| Formula | Symmetry | System | Method | Remark | Defect formation enthalpy ΔHf [eV] |
|---|---|---|---|---|---|
| pyrite-type NiS2 | - | neutral nickel monovacancy, at the Ni-rich extreme | r2SCAN | - | 2.17 |
| BaIrZn2 | Cmcm | neutral barium monovacancy, at the Ba-rich extreme | r2SCAN | - | 2.11 |
| Ti3Ir | Immm | neutral titanium-on-iridium antisite defect, Ti-rich case, periodic cell with 36 atoms | r2SCAN | - | 0.36 |
| InGa5As4Sb2 | P3m1 | neutral Ga vacancy (site 2 of 5), 36-atom cell, from the pure elements | PET-OMat-S+D3(BJ) (machine-learned potential) | - | 1.73 |
| Sc5NCl8 | C2/m | neutral scandium monovacancy (12-fold site), supercell size: 28 atoms, reference: pure elements | PBEsol | doubtful | 2.14 |
| TiNi9Zn2 | P4/mmm | neutral nickel monovacancy (site 2 of 4), supercell size: 48 atoms, reference: pure elements | r2SCAN | - | 1.50 |
| AgZnGaTe3 | I-42d | neutral Ag vacancy, Ag-rich | r²SCAN+rVV10 | - | 0.47 |
| ordered Sc0.375Ga0.375Al0.25N | P-4 | neutral lithium interstitial defect, supercell size: 32 atoms, reference: pure elements | HSE06 | doubtful: it includes the strain energy of another functional's geometry | 1.68 |
| MnAlF5 | Cmcm | neutral Al vacancy, Al-rich | r²SCAN+U | - | 11.92 |
| Ti5AlSb2 | C2/c | neutral aluminum monovacancy, supercell size: 32 atoms, reference: pure elements | PBEsol | - | 3.19 |
| HoPdSn | Pnma | neutral Sn vacancy, Sn-rich | r2SCAN | - | 2.74 |
| primitive tetragonal YRh4B4 | - | neutral boron monovacancy, at the B-rich extreme | r2SCAN | - | 0.86 |